At the r2SCAN level, CdMnTe<sub>2</sub> (Pmm2, No. 25) (remark: not the ground state) shows a volume of the conventional unit cell (12 atoms) of 403.9 Å³ and a volume per atom of 33.66 Å³.

At the r2SCAN level, NaTi2(AsO4)3 (R-3c) shows a volume of the conventional unit cell (hexagonal axes) of 1517 Å³, a number of atoms in the cell of 108 and a volume per atom of 14.05 Å³.